Calculated properties

Sc-Ni-Zn compound ScNiZn in Pnma, orthorhombic by r2SCAN meta-GGA -> nearest neighbours (Ni–Zn) 2.48 Å, nearest neighbours (Sc–Ni) 2.68 Å
V3OF11 in P21, monoclinic by r²SCAN+U+rVV10 -> nearest neighbours (V–O) 1.61 Å, nearest neighbours (V–F) 1.73 Å
LaRhIrSi2 in I-4m2 by r2SCAN meta-GGA -> nearest neighbours (Ir–Si) 2.41 Å, nearest neighbours (Rh–Si) 2.41 Å, nearest neighbours (La–Si) 3.21 Å
Ta6Mn5Fe in Immm by r2SCAN meta-GGA -> nearest neighbours (Ta–Mn) 2.63 Å, nearest neighbours (Ta–Fe) 2.64 Å